Computed values

* La₂(SeO₃)₃ in No. 62, temperature: 300: Boltzmann equation in PET-MAD, on a structure that the potential relaxed and DFT didn't average lattice thermal conductivity at 300 K from the Boltzmann transport equation with a machine-learned potential 1.01 W m⁻¹ K⁻¹, highest principal lattice thermal conductivity at 300 K from the Peierls–Boltzmann equation with a machine-learned force field 1.42 W m⁻¹ K⁻¹, phonon thermal conductivity κph in the direction where it is lowest, from the Boltzmann equation with an ML potential at 300 K 0.78 W m⁻¹ K⁻¹, κL anisotropy (max/min) at 300 K from the phonon BTE with an ML potential 1.83, κL,avg (300 K, isotopically pure, BTE, MLIP) 1.01 W m⁻¹ K⁻¹, MLIP-predicted mean relative line width of the phonon modes at 300 K from the Peierls-Boltzmann equation 3.86 %
* Zr₅CN₄ in No. 166: r2SCAN unscreened Drude plasma energy 7.13 eV, smallest eigenvalue of the unscreened plasma frequency tensor 6.56 eV, lowest plasmon frequency 15.18 eV, −ε1/ε2 at 633 nm 5.8, αs (opaque sample) 22 %, VLT (10 nm film) 75 %
* a-As–Sb–Te–S (32 at.% As, 15 at.% Sb, 29.7 at.% Te and 23.3 at.% S): r2SCAN+D3 (remark: a learned potential made the glass) form. energy -0.004 eV atom⁻¹
* KNa2VO4 in I-42m, at 2.5 GPa: HSE06 lowest optical phonon frequency at Γ (imaginary shown as negative) 135.5 cm-1
* La₂Au₄InAl₃ in No. 115: r2SCAN La 5d projected DOS at the Fermi level (states/eV per La atom) 1.09, La 4f projected DOS at the Fermi level (states/eV per La atom) 0.10, Au 5d projected DOS at the Fermi level (states/eV per Au atom) 0.12, In 5s projected DOS at the Fermi level (states/eV per In atom) 0.027, In 5p projected DOS at the Fermi level (states/eV per In atom) 0.38, Al 3p projected DOS at the Fermi level (states/eV per Al atom) 0.54
* Na₃Bi₂NpTe₆ in No. 12: r2SCAN+rVV10 magnetization M 0.00 μB per atom
* C₅H₁₁MnNO₆ in No. 9: r2SCAN+U+rVV10 formation enthalpy -0.76 eV atom⁻¹
* Cu2FeAlSe4 in I-42m: r2SCAN mean atomic volume 21.4 Å³/atom
* NiAu₂Sb₆ in No. 162: r2SCAN+rVV10 electronic density of states N(EF) with SO coupling 0.38 per eV per atom
* Ba₂TiVO₆ in No. 139: r2SCAN+U G-modulus 113 GPa, Young modulus 276 GPa, transverse contraction ratio 0.22, volumetric mass density 6.18 g/cm³, hydrostatic bulk modulus 164 GPa, universal elastic anisotropy index 0.08
* CsTh₂(PO₄)₃ in No. 15, (110)-oriented surface, O (out of PO) termination above 2 O, Cs, P (out of PO) and O: r2SCAN calculated energy gap at the surface 4.02 eV
* V₆W₅Al in No. 65: r2SCAN density of states at the Fermi level 0.94 per eV per atom
* RhTi4S8 in C2/m: r2SCAN formation enthalpy -1.43 eV atom⁻¹
* BaCdTiSe₄ in No. 125: r2SCAN static dielectric constant ε0 8.2
* YPt₂ in No. 227, (100)-oriented surface, half a layer of Y termination above 2 Pt: r2SCAN work function 3.48 eV
* TiMnCo₄Sn₂ in No. 123, (1,1) superlattice: SOGGA calculated E_gap 0.00 eV